Computed values

formula  symmetry  theory  result
Mg₂ZnN₂  No. 194  r2SCAN meta-GGA  unit cell volume 121.5 Å³; number of formula units Z 2; volume per atom 12.15 Å³
Sc6Ru3Au2  Immm  PET-OMat-S (machine-learned potential)  unit cell volume 414.6 Å³; number of atoms in the cell 22
EuSc2O4I  P4/mmm  MACE-MPA-0 (machine-learned potential)  unit cell volume (8 atoms) 137.4 Å³
Zr₂Zn₃Al  No. 166  r2SCAN meta-GGA  unit cell volume (hexagonal axes, Z = 3) 302.4 Å³
NbOsSb  No. 216  r2SCAN+rVV10  unit cell volume 236.4 Å³; number of formula units Z 4
Sr₂PdPtH₈  No. 12  MS1  unit cell volume 302.6 Å³; number of formula units Z 2
MoAlO4  Cmmm  r2SCAN meta-GGA  unit cell volume (12 atoms) 118.3 Å³; volume per atom 9.857 Å³
Mg₂Sc₂Pd₅Pt₇  No. 121  HSE06 hybrid DFT  unit cell volume (32 atoms) 493.3 Å³; volume per atom 15.42 Å³
Pd₂AsTe  No. 187  BLYP  unit cell volume 87.10 Å³; number of formula units Z 1; volume per atom 21.77 Å³
4H-Ge  No. 194  DFT (PBE)  unit cell volume (8 atoms) 191.7 Å³; volume per atom 23.96 Å³
Ni9InSn2  P-6m2  PET-OMat-S (machine-learned potential)  unit cell volume (Z = 1) 169.4 Å³
GaAs  -  r2SCAN+D3(BJ)  unit cell volume (8 atoms) 180.7 Å³
GePbCSn  No. 25  DFT (PBE)  unit cell volume (Z = 1) 96.80 Å³; volume per atom 24.20 Å³
Ir4HgTl3  P4/mmm  DFT (PBEsol)  unit cell volume (8 atoms) 138.2 Å³
CsTl₅Br₆  No. 12  r2SCAN+rVV10  unit cell volume 901.2 Å³; number of formula units Z 2
Na₂HgSiS₂Se₂  No. 42  HISS+SOC  unit cell volume (Z = 4) 827.5 Å³